{"compound": "silicon carbide", "space_group": "Pmma, no. 51", "method": "PET-OMat-S (machine-learned potential)", "cell volume [Å³]": 86.17, "number of atoms in the cell": 8}
{"compound": "Hf6CuTe2", "space_group": "P-62m", "method": "DFT-r2SCAN", "cell volume (9 atoms) [Å³]": 185.8, "volume per atom [Å³]": 20.64}
{"compound": "In2AlAs2Sb", "space_group": "P-3m1", "method": "DFT-PBEsol", "cell volume (Z = 1) [Å³]": 135.7}
{"compound": "titanium orthosilicate", "space_group": "I4_1/a, no. 88", "method": "AM05", "cell volume [Å³]": 211.6, "number of atoms in the cell": 24}